DFT results

formula & symmetry & method & remark & result \\
\hline
hexagonal AgAl2Ti & P-6m2, No. 187 & PET-OMAD-S (machine-learned potential) & - & cell volume 64.11 Å³; number of atoms in the cell 4 \\
rock-salt potassium iodide & - & HSE06+D3 & - & cell volume 329.6 Å³; number of formula units Z 4 \\
triclinic FeO6Sb3 & P-1, No. 2 & r2SCAN+U+rVV10 & - & cell volume (Z = 2) 328.6 Å³; volume per atom 16.43 Å³ \\
ilmenite cobalt metatitanate & - & DFT (PBE) & - & cell volume (hexagonal axes) 310.8 Å³; number of atoms in the cell 30 \\
monoclinic Cl4MnNa & C2/c, No. 15 & r2SCAN+U+rVV10 & - & cell volume (Z = 4) 564.5 Å³ \\
orthorhombic LaTaTe4 & Cmc21, No. 36 & DFT (PBEsol) & doubtful: it relaxed to a cell whose proportions differ from the given one's by over 8% & cell volume (Z = 4) 734.3 Å³ \\
rhombohedral Br2FU & R3m, No. 160 & r2SCAN+rVV10 & - & cell volume (hexagonal axes, 12 atoms) 315.4 Å³ \\
double perovskite Ba2FeMoO6 & Fm-3m & r2SCAN+U & - & cell volume 538.8 Å³; number of formula units Z 4 \\
monoclinic N5RuZr5 & C2/m, No. 12 & DFT (PBEsol) & - & cell volume (Z = 2) 275.1 Å³; volume per atom 12.50 Å³ \\
orthorhombic S3SeTeZn5 & Imm2, No. 44 & Stillinger-Weber (force field) & - & cell volume (20 atoms) 446.8 Å³ \\
orthorhombic B2O6RbSb & Pmn21, No. 31 & r2SCAN meta-GGA & - & cell volume (Z = 2) 267.0 Å³; volume per atom 13.35 Å³ \\
LaPuNIBr2 & C2/m & r2SCAN+rVV10 & - & cell volume (Z = 4) 695.0 Å³ \\
tetragonal InN2Y & P4/mmm, No. 123 & PET-MAD-S 1.6 (machine-learned potential) & - & cell volume 54.97 Å³; number of atoms in the cell 4 \\
monoclinic Al4Cu2Nb3 & C2/m, No. 12 & SevenNet-l3i5 (machine-learned potential) & - & cell volume (18 atoms) 280.0 Å³; volume per atom 15.56 Å³ \\
tetragonal Au3Ni5 & I4/mmm, No. 139 & EAM (force field) & - & cell volume 213.1 Å³; number of atoms in the cell 16 \\
orthorhombic AsBr4Cs & Cmmm, No. 65 & DFT-LDA & - & cell volume (Z = 2) 452.0 Å³ \\
trigonal Ge2Si & P3m1, No. 156 & DFT (PBEsol) & - & cell volume (Z = 4) 262.9 Å³ \\
rhombohedral Al2MgSe4 & R-3m, No. 166 & rev-vdW-DF2 & - & cell volume (hexagonal axes, 21 atoms) 508.5 Å³ \\
rhombohedral CSeZr2 & R-3m, No. 166 & DFT (PBEsol) & - & cell volume (hexagonal axes) 193.9 Å³; number of atoms in the cell 12 \\
Fe2Pt3Co2 & C2/m & r2SCAN meta-GGA & - & cell volume 186.8 Å³; number of atoms in the cell 14 \\
Pb3HgSSe3 & Pm & r2SCAN meta-GGA & - & cell volume 267.6 Å³; number of atoms in the cell 8 \\
hexagonal CrNbSi & P-62m, No. 189 & DFT (PBEsol) & - & cell volume 123.1 Å³; number of atoms in the cell 9 \\
YBi2 & Cmcm & BLYP & - & cell volume 391.6 Å³; number of atoms in the cell 12 \\
cubic CdLa2Si & Fm-3m, No. 225 & r2SCAN+D3(BJ) & - & cell volume (Z = 4) 431.1 Å³ \\
tetragonal AlIn3P4 & P-4m2, No. 115 & r2SCAN meta-GGA & - & cell volume 194.6 Å³; number of formula units Z 1; volume per atom 24.33 Å³ \\
monoclinic AgAsH4O4 & P2/m, No. 10 & MACE-MPA-0+D3(BJ) (machine-learned potential) & - & cell volume (Z = 1) 102.0 Å³ \\
VWC2 & P63/mmc & r2SCAN meta-GGA & - & cell volume (8 atoms) 77.36 Å³ \\
orthorhombic NiGe & Pnma & DFT-LDA & - & cell volume 101.8 Å³; number of atoms in the cell 8; volume per atom 12.73 Å³ \\
rhombohedral thorium oxide telluride & R-3m, No. 166 & r2SCAN+rVV10 & - & cell volume (hexagonal axes, 18 atoms) 460.8 Å³ \\
T′-La2O4Pd & - & r2SCAN meta-GGA & - & cell volume 208.0 Å³; number of atoms in the cell 14; volume per atom 14.86 Å³ \\
YAgAs & P63/mmc & MACE-MPA-0 (machine-learned potential) & - & cell volume (Z = 2) 129.4 Å³ \\
orthorhombic Mn16Nb7Sn8Ta & Pmm2, No. 25 & r2SCAN meta-GGA & - & cell volume 543.4 Å³; number of atoms in the cell 32 \\